| Formula | Symmetry | Theory | Result |
|---|---|---|---|
| TiNb2TaC4 | P2/m, No. 10 | PET-MAD-S 1.6 (machine-learned potential) | unit cell volume (8 atoms) 87.62 Å³; volume per atom 10.95 Å³ |
| CsClF2 | C2/m, No. 12 | r²SCAN | conventional cell volume (Z = 2) 228.0 Å³ |
| V6WGe | Pm-3, No. 200 | GGA-PBEsol | unit-cell volume 107.5 Å³; number of formula units Z 1 |
| TiTa3Nb2 | Cmmm, No. 65 | r²SCAN | unit cell volume 214.8 Å³; number of atoms in the cell 12; volume per atom 17.90 Å³ |
| Ti5Mo3 | Pmm2, No. 25 | HSE | conventional cell volume 130.3 Å³; number of atoms in the cell 8; volume per atom 16.29 Å³ |
| InSnGaF6 | P3, No. 143 | rev-vdW-DF2 | unit cell volume (9 atoms) 146.1 Å³; volume per atom 16.24 Å³ |
| Ru5PtAg4Cu4 | P-1, No. 2 | GGA-PBEsol | conventional cell volume (Z = 1) 195.8 Å³; volume per atom 13.98 Å³ |
| Ag3TaTe4 | P-43m, No. 215 | r²SCAN | unit-cell volume 268.1 Å³; number of formula units Z 1 |
| BaSnTi2O6 | Amm2 | GGA-PBE | unit cell volume 270.5 Å³; number of formula units Z 2 |
| ZnGa2S4 | C2, No. 5 | PET-MAD-S 1.6 (machine-learned potential) | unit cell volume (14 atoms) 293.4 Å³ |
| LiErS2 | P63mc | rev-vdW-DF2 | unit cell volume 157.9 Å³; number of atoms in the cell 8 |
| Sm6Zn2CuAl3 | Cmmm, No. 65 | GGA-PBEsol | unit cell volume (Z = 2) 572.7 Å³; volume per atom 23.86 Å³ |
| AgRh2Si | P4/mmm, No. 123 | r²SCAN | conventional cell volume 56.24 Å³; number of atoms in the cell 4 |
| LiTaO3 | P4/mbm | MACE-MPA-0+D3(BJ) (machine-learned potential) | volume of the conventional unit cell (Z = 2) 114.4 Å³ |
| wurtzite AlSb | P63mc, No. 186 | PBE+D3(BJ) | unit-cell volume 116.6 Å³; number of atoms in the cell 4; volume per atom 29.16 Å³ |
| InCr3O4Cl4 | Pmm2, No. 25 | rVV10 | unit cell volume (12 atoms) 204.3 Å³ |